Q: What does r2SCAN+rVV10 give for Ba3SiO (space group Imma)?
A: The volume is 30 Å³ per atom.

Task: estimate the r2SCAN+U result for Ba2PuTcO6 (space group Fm-3m).
Answer: quadrupole coupling size (Tc) 3.98 MHz, highest NQR line (Tc) 0.650 MHz, field gradient Vzz (O) 3.82 ×10²¹ V/m², field gradient's asymmetry (O) 0.09, quadrupole coupling size (O) 2.36 MHz and highest NQR line (O) 0.708 MHz

Q: What does r2SCAN+rVV10 give for CsGdCdSe3 (space group Cmcm)?
A: The largest spin moment within a sphere is 6.99 μB and the best other order less best altermagnet is -1.3 meV per magnetic atom.

Task: estimate the HSE result for CaCuGe2O6 (space group P21/c).
Answer: sizes of the largest moments within atomic spheres (Cu) 0.76 μB